Q: What does r2SCAN meta-GGA give for cubic HfNi4Ir (#216)?
A: The unit-cell volume is 298.3 Å³ and the number of formula units Z is 4.

Task: estimate the r2SCAN meta-GGA result for orthorhombic Pt6Zn5Ga (#71).
Answer: volume of the unit cell 341.5 Å³ and number of formula units Z 2